DFT results

We ran DFT (r2SCAN) on sodium metasilicate (Na2SiO3) in Cmc21, no. 36 and found that its energy above hull is 0.0 meV/atom, its cohesive energy is 5.11 eV/atom and its density is 2.65 g/cm³. In experiments on it, the density is 2.61 g/cm³ (orthorhombic, 293 K).